Simulation summary

monoclinic MgPt6Al5 (C2/m) by r²SCAN => mean atomic volume 15 Å^3/atom
tetragonal La5Ag (P4/mmm), +3% isotropic strain within the (110) plane by r2SCAN+rVV10 => mean atomic volume 33 Å^3/atom